C22H32Cl2Cu2N6O10 [P-1]; r²SCAN+rVV10; E_hull 423 meV per atom; E_coh 4.39 eV/atom; calculated density 1.91 g/cm^3